Crystal & Space group & System & Theory & Calculated band gap [eV] \\
\hline
tetragonal NiLaGe3 & I4mm & - & HISS & 0.00 \\
triclinic Sr7Ag7CuHgAs8O32 & P1 & - & r²SCANh & 1.79 \\
hexagonal V2Sc & P6/mmm & +3% biaxial strain in (0001), no Poisson relaxation & HSE06 & 0.00 \\
tetragonal Ga9K2Cs & I-4m2 & - & HSE06 & 0.39 \\
C10H12Br4Cl2CuN2O & P-1 & - & r²SCAN+rVV10 & 0.97 \\
tetragonal ZnSc2Nb3 & P4/mmm & - & PBEsol & 0.00 \\
monoclinic ordered RbAl0.5Ga0.5Si0.5Ge0.5 & Cm & - & GW (G0W0@r²SCAN) & 0.37 \\
tetragonal Co4LaCaGe4 & P4/mmm & - & r²SCAN & 0.00 \\